We ran r²SCAN+rVV10 on PbAuCl$_6$ in C2/m, no. 12 and found that its energy above the convex hull is 67 meV/atom, its cohesion energy is 2.59 eV per atom, its DOS(E$_F$) is 0.11 per eV per atom, its bare Sommerfeld coefficient is 2.08 mJ/(mol K²), its mass density is 4.81 g/cm^3 and its heat of formation with spin-orbit effects included is -0.719 eV per atom. We ran GGA-PBEsol on GaAlSe$_3$ in R32, no. 155 and found that its softest optical mode frequency at q = 0 (negative if unstable) is 69.72 cm⁻¹, its coefficient of linear expansion at 300 K averaged over the three principal axes is 11.50 10⁻⁶/K, its Grüneisen coefficient at a temperature of 300 K is 1.421, its isobaric heat capacity at 300 K is 118.95 J/(mol K) and its 298.15 K entropy is 169.30 J/(mol K). We ran r²SCAN, harmonic on Ni$_4$AlSi$_3$ in Pm, no. 6 and found that its ω$_{upper}$/ω$_{lower}$ of the lowest phonon gap (r2SCAN, 1 if none) is 1, its ZPVE (r²SCAN) is 47.5 meV/atom, its r²SCAN-calculated S$_{vib}$ at 298 K is 191.2 J/(mol K) and its harmonic ρc_v(298 K) from r2SCAN is 2.972 MJ/(m³·K). When HfRu$_2$P$_2$ in I4/mmm, no. 139 is calculated with PBEsol+DMFT, the electronic specific heat coefficient is 4.225 mJ/(mol K²).